With DFT (r2SCAN), we obtain for tetragonal Au₆CrCu in P4/mmm an energy above hull (E_hull) of 29 meV/atom, an E_coh of 3.53 eV atom⁻¹, a Fermi-level density of states of 0.28 per eV per atom, a Sommerfeld parameter γ from the bare DOS at E_F of 5.28 mJ/(mol K²), a mass density of 16.24 g cm⁻³ and a ΔE_f with SOC of -0.049 eV atom⁻¹. With r2SCAN+U, we obtain for rhombohedral CsCuO₈Ru₂ in R-3 an energy above hull (E_hull) of 62 meV/atom, a Fermi-level density of states of 0.34 per eV per atom, a Sommerfeld parameter γ from the bare DOS at E_F of 9.5 mJ/(mol K²) and a mass density of 4.30 g cm⁻³.